DFT results

Ba2CaPd3O6 in Fmmm, Sm on Ca's site; r2SCAN with HSE06 band edges (remark: further charges may be stable; 4f levels left out); charge-state transition level (+1/0) referenced to the VBM 1.97 eV; charge-state transition level (+1/0) under the CBM 1.09 eV
KAuF4 in I4/mcm; DFT (r2SCAN); avg. on-site spring constant k of K 46 N/m; avg. on-site spring constant k of Au 581 N/m; avg. on-site spring constant k of F 142 N/m
NZP-type SrZr4(PO4)6; DFT (r2SCAN); root-mean-square displacement of Sr along one axis at 0 K 0.057 angstrom; root-mean-square displacement of Zr along one axis at 0 K 0.034 angstrom; root-mean-square displacement of P along one axis at 0 K 0.040 angstrom; root-mean-square displacement of O along one axis at 0 K 0.063 angstrom
AgAlSe2 in P3m1, trigonal; DFT (r2SCAN) (remark: without LO-TO splitting); maximum zone-center phonon frequency (no LO-TO splitting) 362 cm⁻¹
KYSiS4 in P2_1, monoclinic; DFT (r2SCAN) (remark: signs depend on the cell's orientation); piezoelectric strain tensor component d34 -7.4 pC/N; piezoelectric strain tensor component d36 1.7 pC/N
PrBr3 in P63/m; r2SCAN+rVV10 (remark: 4f levels left out); E_hull 0.0 meV per atom; calculated density 5.22 g/cm^3 [lab value: density 5.26 g/cm³]
Sr3Zn2Si3 in Cmcm, orthorhombic; DFT (r2SCAN); Drude plasma frequency 2.18 eV; square root of the mean-square Fermi velocity 2.88 ×10⁵ m/s; ρ0 × λ 38.1 ×10⁻¹⁶ Ω m²; lowest plasma frequency ωp 1.51 eV; max. plasma freq. 2.90 eV; ρλ along the most favorable axis 26.7 ×10⁻¹⁶ Ω m²
Ti5Zn4Al in P4/mmm, tetragonal; DFT (r2SCAN); incompressibility 117 GPa
beta1-Ni3Si, uniaxial strain ∥ [110]: +2%, transverse dimensions constant; DFT (r2SCAN); near-Fermi-level density of states (DOS, window half-width ≈ 0.2 eV) 0.561 states/eV per atom; mean Fermi velocity ⟨vF⟩ 1.561 10⁵ m/s; total energy per atom referenced to zero strain 5.061 meV per atom; tension-positive uniaxial stress 7.546 GPa
Ag3AsSe4 in P-43m; DFT (LDA); near-Fermi-level density of states (DOS, window half-width ≈ 0.2 eV) 0.532 states/eV per atom
Rb2NpI4Br2 in C2/m, monoclinic; r2SCAN+U; absolute value of the spin moment μS at the Np site (SOC included) 2.89 μB
MnH2Se2 in C2/m, monoclinic; r2SCAN+rVV10; abs. cross section per particle volume (small sphere in water, 400–700 nm) 17 μm²/μm³; abs. cross section per particle volume (small sphere in water, 700–1350 nm) 4.1 μm²/μm³
ScTeSe in Cmcm, orthorhombic; r2SCAN+rVV10; average Bader volume per Sc atom 11.3 Å3; average Bader volume per Te atom 35.9 Å3; average Bader volume per Se atom 32.2 Å3
Ti2Co3Ge in P63/mmc; DFT (r2SCAN); modulus of rigidity 44.7 GPa; Young's modulus (Y) 125 GPa; Poisson coefficient 0.39; calculated density 7.64 g/cm^3; B 190 GPa; universal anisotropic index 1.1
Ni9In2Sn in P4/mmm, tetragonal; DFT (r2SCAN); ρλ along the worst axis 15.9 ×10⁻¹⁶ Ω m²; spin polarization P of the electric current 16 %
K2LiAlH6 in R-3m, rhombohedral, aluminum interstitial; DD-RSH-CAM; charge-state transition level (+1/0) referenced to the VBM 3.84 eV; charge-state transition level (+1/0) under the CBM 1.32 eV; charge-state transition level (0/-1) referenced to the VBM 4.04 eV; charge-state transition level (0/-1) under the CBM 1.12 eV
In5Sb3As2 in C2, monoclinic; DFT (r2SCAN); lowest ω_opt(Γ) (< 0 if imaginary) 52.49 cm⁻¹
Lu3BiO3 in C2/m, monoclinic, T = 300 K; DFT (r2SCAN); phonon thermal conductivity 1.3 W m-1 K-1; lattice contribution to thermal conductivity in the isotopically pure limit 1.3 W m-1 K-1; lattice thermal conductivity at a crystallite size of 100 nm 1.1 W m-1 K-1; lattice thermal diffusivity 0.63 mm²/s; CV/V 2.05 MJ/(m³ K); heat-capacity-weighted anharmonic linewidth (% of frequency) 6.9
CaNi2P2 in I4/mmm, tetragonal, (001) surface plane, top layer half a layer of Ca, then P; DFT (r2SCAN); surface energy 1.20 J/m²
Hf3Mn2Ga6 in Pmmn; DFT (r2SCAN) (remark: metallic, and in good metals electrons carry most of the heat); ratio of bulk to shear moduli (K/G) 1.50; longitudinal speed of sound 4.64 km/s; transverse acoustic velocity 2.76 km/s; average sound velocity 3.05 km/s; Debye temp. 357 K; theoretical minimum κL 0.87 W m-1 K-1
Ba2CaH6 in Fm-3m, cubic; optB88-vdW; cell volume per atom 16.9 Å^3/atom
C2/c SrSiO3(10-1) on P63mc CdS(11-20); r2SCAN+rVV10; interface separation energy 0.60 J/m²; shortest interatomic distance across the interface 2.20 angstrom; interface dipole barrier -0.86 eV
Tb3Ni6Ga2 in Im-3m; DFT (r2SCAN); occupation n_5d per Tb atom 2.3; EF-referenced center of mass of the occupied Tb 5d partial DOS -2.49 eV; occupation n_3d per Ni atom 8.9; EF-referenced center of mass of the occupied Ni 3d partial DOS -2.02 eV; occupation n_4s per Ga atom 1.2; EF-referenced center of mass of the occupied Ga 4s partial DOS -7.35 eV
ZnPbF6 in R-3; DD-PBE0; calculated minimum direct band gap 4.635 eV